| Crystal | Symmetry | Case | Functional | Defect formation enthalpy with the Fermi energy at midgap [eV] |
|---|---|---|---|---|
| hexagonal Al5C3N | P63/mmc, #194 | point defect H_i, at the defect's most favorable μ limit | r2SCAN with HSE06 band edges | 1.09 |
| triclinic SrSc2(SeO3)4 | P-1, #2 | point defect Sm_Sr, at the defect's most favorable μ limit | r2SCAN with HSE06 band edges | 1.42 |